3C-SiC, N<sub>C</sub>–N<sub>C</sub> center / HSE06 / complex binding energy (p-type limit, E<sub>F</sub> = E<sub>v</sub>, isolated defects minus complex): -0.48 eV / complex binding energy (E<sub>F</sub> = E<sub>v</sub> + E<sub>g</sub>/2, isolated defects minus complex): -0.48 eV / complex binding energy (n-type limit, E<sub>F</sub> = E<sub>c</sub>, isolated defects minus complex): -0.48 eV / complex binding energy (neutral defects, isolated defects minus complex): -0.48 eV
ferroelectric orthorhombic HfO<sub>2</sub>, V<sub>Hf</sub>–F<sub>O</sub> center / PBE0 (remark: the host may rearrange around F_O–v_Hf(0); F_O–v_Hf can rearrange into a lower defect; the host may rearrange around v_Hf(-1); v_Hf can rearrange into a lower defect) / complex binding energy (F<sub>O</sub><sup>1+</sup> + V<sub>Hf</sub><sup>1-</sup> -> (F<sub>O</sub>-V<sub>Hf</sub>)<sup>0</sup>, isolated defects minus complex): 1.04 eV
zinc-blende GaAs (F-43m), Mg on Ga's site next to interstitial H / r2SCAN / complex binding energy (Mg<sub>Ga</sub><sup>1-</sup> + H<sub>i</sub><sup>1+</sup> -> (Mg<sub>Ga</sub>-H<sub>i</sub>)<sup>0</sup>, isolated defects minus complex): 0.57 eV / complex binding energy (Mg<sub>Ga</sub><sup>1-</sup> + H<sub>i</sub><sup>1-</sup> -> (Mg<sub>Ga</sub>-H<sub>i</sub>)<sup>2-</sup>, isolated defects minus complex): -0.13 eV
quartz (SiO<sub>2</sub>) (P3<sub>2</sub>21, #154), Cu<sub>i</sub>–Mg<sub>Si</sub> center / r2SCAN (remark: Mg_Si–Cu_i(0) can rearrange into a lower defect; Mg_Si–Cu_i can rearrange into a lower defect) / complex binding energy (Mg<sub>Si</sub><sup>1-</sup> + Cu<sub>i</sub><sup>1+</sup> -> (Mg<sub>Si</sub>-Cu<sub>i</sub>)<sup>0</sup>, isolated defects minus complex): 3.56 eV